According to r2SCAN meta-GGA, intermetallic SrNi3Au2 (P6/mmm, #191) has a colour CIELAB (L*) of 80, a colour CIELAB (a*) of -1, a colour CIELAB (b*) of 3 and a colour CIELAB (C*) of 3.
According to r2SCAN+rVV10, Al(C4O4)(OH)·3H2O (P-1, #2) has a hole mass (at 9° from c) of 4.8 m_e and a hole mass (at 16° from the normal to the ac plane) of 29 m_e.